Computed values

Crystal, Space group, Case, Method, Result
ZrTi3Zn8, P3m1, -, PBEsol+DMFT, long-time d-shell moment in the paramagnet (maximum over sites) 1.016 μ_B; largest unscreened (instantaneous) d-shell local moment 1.936 μ_B
Co2Pd3Ni, C2/m, -, PBEsol+DMFT, long-time d-shell moment in the paramagnet (maximum over sites) 1.818 μ_B; largest unscreened (instantaneous) d-shell local moment 1.961 μ_B
Ir2RhAl4, P2/m, -, PBEsol+DMFT, long-time d-shell moment in the paramagnet (maximum over sites) 0.046 μ_B; largest unscreened (instantaneous) d-shell local moment 1.084 μ_B; QP mass enhancement 1.016
Au2CrO2, P-3m1, "(0001) biaxial strain, ε∥ = +1%, ε⊥ = 0", PBEsol+DMFT, long-time d-shell moment in the paramagnet (maximum over sites) 2.846 μ_B; largest unscreened (instantaneous) d-shell local moment 3.020 μ_B